| formula | symmetry | theory | remark | magnetic moment [μB per formula unit] |
|---|---|---|---|---|
| SrRuO3 | I4/mcm | DFT (PBE) | - | 1.69 |
| CoFe4GaO8 | R3m | r²SCAN+U | - | 8.00 |
| CsCrF3 | P4/mbm | DFT (PBE) | - | 0.00 |
| columbite-type nickel metavanadate | Pbcn | r²SCAN+U | the magnetic order is undecided | 2.00 |
| EuSi2O5 | C2/c | DFT (PBE) | - | 6.99 |
| CsKCo2O5 | R-3m | r²SCAN+U | - | 0.00 |
| CsMnFeAs2 | P42/mmc | r2SCAN meta-GGA | - | 0.00 |
| EuHgSe2 | Pmc2_1 | PBE+U | - | 0.00 |
| Cr4AlB6 | Cmmm | r2SCAN meta-GGA | - | 2.73 |
| stannite copper manganese tin selenide | - | DFT-LDA | other calculations of this phase find no net moment | 4.67 |
| PbPtBr6 | C2/c | r²SCAN+rVV10 | - | 0.00 |
| MnSiAs2O6 | P2_1/c | r²SCAN+U | - | 0.00 |
| nickel(II) bromide (NiBr2) | R-3m | LDA+U | other calculations of this phase find no net moment | 2.00 |
| InSi24Sb8 | P-3m1 | r2SCAN meta-GGA | - | 0.00 |
| KNiRhF6 | Imma | r²SCAN+U | - | 0.00 |
| Ba2Rh2Al | Immm | r2SCAN meta-GGA | - | 0.00 |